Calculated properties

With r2SCAN meta-GGA, we obtain for Ag2HgSiS3Te (Cm) a cell volume (16 atoms) of 388.5 Å³.